DFT results

compound & space group & system & method & remark & result & experiment \\
\hline
NbRuRhGe & I-4m2 & - & r²SCAN & - & ΔE$_{f}$ -0.5 eV per atom & - \\
BaPdCuGa & R3m & - & PBEsol & - & compression modulus 58 GPa & - \\
Ca2BiFeO6 & C2/m & - & r²SCAN+U & - & ΔE$_{f}$ -2.2 eV per atom & - \\
HfZr$_{2}$N & Cmc2$_{1}$ & - & PBEsol + spin-orbit coupling & - & superconducting gap Δ 0.028 meV; London penetration length 87 nm; coherence length ξ 1400 nm; phonon-enhanced Sommerfeld coefficient 9.5 mJ/(K² mol of formula units); density of states at the Fermi level for both spins 0.74 per eV per atom; free-carrier plasma frequency 2.6 eV & - \\
NbPtSi & Pnma & - & LDA & - & density of states within about 0.4 eV of the Fermi energy 0.577 states/eV per atom & - \\
DyRuB$_{2}$ & Pnma & - & r²SCAN & - & interband ε$_{2}$ at 0.5 eV 42; interband ε$_{2}$ at 0.75 eV 23; interband ε$_{2}$ at 1 eV 18; interband ε$_{2}$ at 1.25 eV 19; interband ε$_{2}$ at 1.5 eV 24; interband ε$_{2}$ at 2 eV 23 & - \\
Ni12ZnB5 & Immm & - & r²SCAN & - & plasma frequency 2.32 eV; √⟨v_F²⟩ 2.07 ×10⁵ m/s; resistivity–mean free path product (ρλ) 20.8 ×10⁻¹⁶ Ω m²; minimum plasma frequency 2.05 eV; largest principal plasma frequency 2.52 eV; product of bulk resistivity and mean free path (ρ$_{0λ}$) along the optimal axis 18.0 ×10⁻¹⁶ Ω m² & - \\
MgZr3O & Cmcm & - & r²SCAN & - & V/N 18 Å³ per atom & - \\
hexagonal GST-147 & P-3m1 & - & r²SCAN+rVV10 & - & volumetric mass density 6.35 g/cm^3; E$_{hull}$ (compound itself excluded from the hull) 2 meV per atom; crystal binding energy relative to isolated atoms 2.85 eV per atom & density = 6.503 g/cm³ (trigonal, calculated from lattice parameters) \\
Mn$_{2}$AlGe & I4mm & - & PBEsol & without LO-TO splitting & maximum zone-center phonon frequency (no LO-TO splitting) 433 cm^-1 & - \\
Mg$_{2}$Si$_{5}$N$_{8}$ & Cc & n-type conduction & HSE06 + spin-orbit coupling & - & S (900 K, doping 1e+18 cm⁻³) -531 μV/K; S (900 K, doping 1e+19 cm⁻³) -334 μV/K; S (900 K, doping 1e+20 cm⁻³) -154 μV/K & - \\
LaScAl4 & R-3m & - & r²SCAN & - & density of states at the Fermi level 0.66 per eV per atom & - \\
YNi$_{4}$As & Cmmm & - & r²SCAN & - & V/N 14 Å³ per atom & - \\
Ni$_{2}$FeAsO$_{6}$ & R3 & - & HSE06 & - & computed energy gap 3.1 eV & - \\
CuGaOS & P2$_{1}$/c & N incorporated on the O sublattice (N$_{O}$), growth conditions giving the lowest defect formation energy & r²SCAN with HSE06 band edges & - & ΔE$_{f}$(q = 0) with the Fermi energy at the VBM 2.26 eV; ΔE$_{f}$(q = -1) with the Fermi energy at the VBM 2.39 eV & - \\
Pt$_{2}$ZrIn (110) & Fm-3m & terminated by Pt$_{2}$ZrIn over Pt$_{2}$ZrIn & r²SCAN & - & azimuthally averaged tensile surface stress 2.5 N/m & - \\
Ti4VMn5 & P4/mmm & - & r²SCAN & - & density of states at the Fermi level 0.75 per eV per atom & - \\
Ra2PbThO6 & R-3 & - & r²SCAN & - & electron band mass 0.54 m0 & - \\
Nd$_{2}$Ti$_{2}$O$_{5}$S$_{2}$ & I4/mmm & Mg incorporated on the Nd sublattice (Mg$_{Nd}$) & DD-RSH-CAM & further charges may be stable; 4f levels left out & acceptor ionization energy (-1/0) 0.30 eV; acceptor level (-1/0) below E$_{c}$ 2.46 eV & - \\
La$_{3}$Te$_{2}$S & C2/m & - & r²SCAN+rVV10 & - & reflectance (λ = 450 nm) 20 %; reflectance (λ = 550 nm) 16 %; reflectance (λ = 633 nm) 22 %; reflectance (λ = 650 nm) 27 % & - \\
Li2Cu2ZrSe4 & I-42m & - & r²SCAN & - & net magnetic moment μ 0.0 Bohr magnetons per atom & - \\
LiTl$_{2}$PbBr$_{5}$ & Cmc2$_{1}$ & - & r²SCAN+rVV10 & - & ΔE$_{f}$ -1.2 eV per atom & - \\
half-Heusler FeTiTe & - & temperature: 300 K & r²SCAN & - & heat-carrier mean free path (median) 66 nm; κ-weighted median phonon speed 3.1 km s⁻¹; median lifetime of heat-carrying phonons 17 ps & - \\
Fe$_{4}$Sb$_{4}$Se$_{3}$S & P1 & at a pressure of 5 GPa & r²SCAN & - & distance from S to its farthest first-shell neighbor 2.271 angstrom; relative volume change -3.712 % & - \\